LaY$_{4}$P$_{5}$ (#71) | r2SCAN meta-GGA | energy above the convex hull 21 meV atom⁻¹ | atomisation energy per atom 5.57 eV per atom | total DOS at the Fermi energy 0.07 per eV per atom | band-structure Sommerfeld coefficient γ$_{band}$ 1.5 mJ/(mol K²) | mass per unit volume 4.50 g cm⁻³
Ba$_{5}$CaAu$_{3}$ (#10) | r2SCAN meta-GGA | energy above the convex hull 14 meV atom⁻¹ | atomisation energy per atom 3.07 eV per atom | total DOS at the Fermi energy 0.75 per eV per atom | band-structure Sommerfeld coefficient γ$_{band}$ 15.93 mJ/(mol K²) | mass per unit volume 5.22 g cm⁻³ | formation energy per atom including spin-orbit coupling -0.563 eV per atom